First-principles data

PBEsol predicts that rhombohedral LiNO₃ (lithium nitrate) (space group R3̄c) has a degree of cancellation of the positive part of the thermal expansion by negative-γ phonon modes at 300 K with the PBEsol functional of 0.0 %.